Calculated properties

Q: What does r2SCAN give for RbNpAs2O8 in No. 148?
A: The volume of the conventional unit cell (hexagonal axes) is 629.6 Å³, the number of formula units Z is 3 and the volume per atom is 17.49 Å³.

Q: What does r2SCAN give for VFe2O4 in No. 227?
A: The unit cell volume (56 atoms) is 592.5 Å³.